Simulation summary

SrNi₂Ge₂ (#139); MACE-MPA-0 (machine-learned potential); conventional cell volume 181.2 Å³; number of formula units Z 2
CuCo₃ (#65); MACE-MPA-0 (machine-learned potential); conventional cell volume 89.39 Å³; number of formula units Z 2
CaPdRuSiGe (#20); rMS-RPBEl; unit-cell volume 352.8 Å³; number of formula units Z 4
CuGaTeSe (#9); r²SCAN+rVV10; unit cell volume (Z = 4) 386.4 Å³; volume per atom 24.15 Å³
CrMoN₂ (#164); PET-OMat-S (machine-learned potential); unit-cell volume (4 atoms) 37.01 Å³
AuPd2SnBi (P3m1); r2SCAN; unit cell volume (Z = 1) 115.5 Å³; volume per atom 23.11 Å³
Cs2KMg2F7 (I4/mmm); r2SCAN; volume of the conventional unit cell 382.6 Å³; number of formula units Z 2
Hf9Re4Co (P63/mmc); r2SCAN; volume of the unit cell (Z = 2) 533.1 Å³
Ba₃Bi₂TeO₉ (#164); HSE06; unit cell volume (15 atoms) 248.8 Å³; volume per atom 16.59 Å³
La₄MnOSe₆ (#186); r2SCAN; unit cell volume 593.3 Å³; number of formula units Z 2
Mg₅B₂ (#140); r2SCAN; volume of the unit cell 483.3 Å³; number of formula units Z 4; volume per atom 17.26 Å³
Fe₂Pd₈Ir (#12); MACE-MPA-0 (machine-learned potential); cell volume V 325.5 Å³; number of formula units Z 2; volume per atom 14.80 Å³
InGaCdO₄ (#160); PBEsol; unit cell volume (hexagonal axes) 268.7 Å³; number of atoms in the cell 21
TaNbP2 (Pc); MACE-MPA-0 (machine-learned potential); volume of the conventional unit cell 124.0 Å³; number of atoms in the cell 8
Hf2ON2 (C2); r2SCAN; conventional cell volume 502.0 Å³; number of atoms in the cell 40
CoAuSn8 (C222); PBE; volume of the conventional unit cell (20 atoms) 498.6 Å³
Ti2S3Te (P3m1); r²SCAN+D3(BJ); unit-cell volume 125.9 Å³; number of formula units Z 1
B2 MnPd (#221); SevenNet-l3i5 (machine-learned potential) (remark: not the ground state); unit cell volume (2 atoms) 30.59 Å³
Sr2SCl2 (P-3m1); rev-vdW-DF2; unit cell volume 142.6 Å³; number of atoms in the cell 5
Na₂Gd₂HfSi₃O₁₂ (#73); r2SCAN; cell volume (Z = 8) 1933 Å³
HfWC (#156); r2SCAN; volume of the conventional unit cell (Z = 1) 42.00 Å³
YCoNi₃Sn (#10); PBEsol; unit-cell volume 88.00 Å³; number of atoms in the cell 6
YZn8In7Al8O32 (C2/m); r²SCANh; cell volume (Z = 2) 1290 Å³
Cu2MnCl4 (I-42m); HSE06; volume of the conventional unit cell (14 atoms) 333.8 Å³
HgCdSTe (#160); PET-OMat-S (machine-learned potential); unit cell volume (hexagonal axes) 378.9 Å³; number of formula units Z 3; volume per atom 31.57 Å³
Pd₂Ga₂Al (#164); PET-OMat-S (machine-learned potential); conventional cell volume 83.33 Å³; number of atoms in the cell 5; volume per atom 16.67 Å³
IrCo3Si4 (R3); GFN1-xTB (tight binding); cell volume (hexagonal axes) 296.9 Å³; number of atoms in the cell 24; volume per atom 12.37 Å³
CoPd₈ (#139); PET-OMat-S (machine-learned potential); unit cell volume 268.2 Å³; number of atoms in the cell 18
CdZnTe₂ (#160); PBE; unit-cell volume (hexagonal axes) 392.9 Å³; number of formula units Z 3
Na₃Cl₂F (#139); SevenNet-0+D3(BJ) (machine-learned potential); unit cell volume (12 atoms) 229.3 Å³
AuTi₂As₃ (#115); HSE06; unit cell volume 102.8 Å³; number of formula units Z 1; volume per atom 17.13 Å³
Pd3PtZnCd (I4/mmm); r²SCAN+SOC; unit-cell volume (24 atoms) 366.9 Å³